First-principles data

beta-Bi₂Mo₂O₉
functional: hybrid DFT (HSE06)
cell volume V (Z = 8): 1571 Å³

ZrAgSn [F-43m]
functional: DFT (PBEsol)
unit cell volume: 266.3 Å³
number of atoms in the cell: 12

Pt2Mo-type MoNi₂
functional: r2SCAN+rVV10
unit-cell volume: 71.48 Å³
number of formula units Z: 2
volume per atom: 11.91 Å³

trigonal Ru₅Pt₂Si₂Ge₂ [P3m1]
functional: DFT (PBEsol)
volume of the conventional unit cell: 160.5 Å³
number of atoms in the cell: 11

orthorhombic TiCuAg₃Al [Amm2]
functional: DFT (PBEsol)
unit cell volume (12 atoms): 183.4 Å³

orthorhombic Pt₂InAs [Pmn2₁]
functional: PET-OMAD-S (machine-learned potential)
unit cell volume (Z = 2): 141.9 Å³
volume per atom: 17.74 Å³

Pt2CuAl [P2/m]
functional: DFT (PBEsol)
cell volume V (4 atoms): 55.95 Å³

orthorhombic RuNbCN [Amm2]
functional: HISS
conventional cell volume: 164.6 Å³
number of atoms in the cell: 16

monoclinic Ca₃InGa₃ [C2/m]
functional: DFT (r2SCAN)
cell volume (Z = 4): 710.4 Å³
volume per atom: 25.37 Å³

YTl2BiS4 [P2/m]
functional: SevenNet-0 (machine-learned potential)
volume of the unit cell (Z = 1): 218.6 Å³

NaPaN2 [I41/amd]
functional: DFT (r2SCAN)
cell volume (16 atoms): 237.6 Å³

monoclinic PdGeS₄ [P2/m]
functional: optPBE-vdW
conventional cell volume: 124.4 Å³
number of atoms in the cell: 6

hexagonal TaNbC₂ [P6̄m2]
functional: PET-OMat-S (machine-learned potential)
conventional cell volume: 140.2 Å³
number of atoms in the cell: 12
volume per atom: 11.68 Å³

trigonal InGa₃Te₄ [P3m1]
functional: r2SCAN+rVV10
unit cell volume (8 atoms): 255.0 Å³

rhombohedral Sc₂Ni₃Cu₃ [R32]
functional: DFT (r2SCAN)
unit-cell volume (hexagonal axes, 24 atoms): 323.1 Å³
volume per atom: 13.46 Å³

monoclinic PbTiO₄ [P2/c]
functional: DFT (r2SCAN)
conventional cell volume: 142.2 Å³
number of formula units Z: 2

rhombohedral CdHg₆Se₃Te₄ [R3m]
functional: PET-OMat-S (machine-learned potential)
cell volume (hexagonal axes, 42 atoms): 1437 Å³

rhombohedral AlB₄N₅ [R3m]
functional: r2SCAN-L
unit-cell volume (hexagonal axes): 203.9 Å³
number of formula units Z: 3
volume per atom: 6.795 Å³

rhombohedral Bi₃SbTe₆ [R3m]
functional: GFN1-xTB (tight binding)
volume of the unit cell (hexagonal axes, Z = 3): 905.6 Å³
volume per atom: 30.19 Å³

Ba3PI3 [Pm-3m]
functional: r2SCAN+rVV10
unit cell volume (Z = 1): 315.0 Å³

cubic AlPd₃ [Pm3̄m]
functional: DFT (PBEsol)
unit-cell volume: 57.03 Å³
number of atoms in the cell: 4

MgZnS2 [I-42d]
functional: PET-OMAD-S (machine-learned potential)
cell volume V (16 atoms): 333.6 Å³
volume per atom: 20.85 Å³

rhombohedral Ca₄ZnSe₅ [R3m]
functional: r2SCAN+rVV10
cell volume (hexagonal axes, 30 atoms): 963.9 Å³

Rh2CuAl4 [P4/mmm]
functional: DFT (r2SCAN)
volume of the conventional unit cell: 102.1 Å³
number of formula units Z: 1

Ga3B2As5 [R3m]
functional: DFT (r2SCAN)
unit cell volume (hexagonal axes): 571.4 Å³
number of formula units Z: 3

Co7Ag [Cm]
functional: DFT (PBEsol)
unit cell volume (Z = 2): 179.2 Å³

hexagonal LiCaPb [P6̄m2]
functional: PET-OMat-S (machine-learned potential)
cell volume V (9 atoms): 236.8 Å³

tetragonal NaCu₂ScF₈ [P4/mcc]
functional: r2SCAN+U
cell volume V: 273.1 Å³
number of atoms in the cell: 24
volume per atom: 11.38 Å³

HfIr6Sn [P4/mmm]
functional: DFT (r2SCAN)
conventional cell volume (Z = 1): 123.5 Å³

monoclinic Mg₁₆SnSi₇O₃₂ [Cm]
functional: r2SCAN0
cell volume V: 1064 Å³
number of atoms in the cell: 112
volume per atom: 9.500 Å³

monoclinic Li₂Nb₄O₁₁ [C2/c]
functional: DFT (r2SCAN)
cell volume (68 atoms): 821.4 Å³

BaAg4 [C2/m]
functional: DFT (r2SCAN)
unit cell volume: 250.4 Å³
number of atoms in the cell: 10
volume per atom: 25.04 Å³